## K2Mo3O10 (potassium trimolybdate) (C2/c, No. 15), (110) facet
DFT (r2SCAN) results
surface ionization potential: 7.34 eV

## Li3Ga (Fm-3m, No. 225)
hybrid DFT (HSE06) results
lowest ω_opt(Γ) (< 0 if imaginary): 205.1 cm^-1

## Sr3Cu4Ga2 (C2/m, No. 12)
DFT (r2SCAN) results
Sr 4d contribution to N(EF) in states per eV per Sr atom: 0.48
Cu 3d contribution to N(EF) in states per eV per Cu atom: 0.11
Ga 4s contribution to N(EF) in states per eV per Ga atom: 0.036
Ga 4p contribution to N(EF) in states per eV per Ga atom: 0.72

## NdCuW2O8 (P-1, No. 2), free carriers (electrons)
hybrid DFT (HSE06) results
thermopower at 600 K for a doping level of 1e+18 cm⁻³: -681 uV/K
thermopower at 600 K for a doping level of 1e+19 cm⁻³: -483 uV/K
thermopower at 600 K for a doping level of 1e+20 cm⁻³: -287 uV/K
thermopower at 600 K for a doping level of 1e+21 cm⁻³: -112 uV/K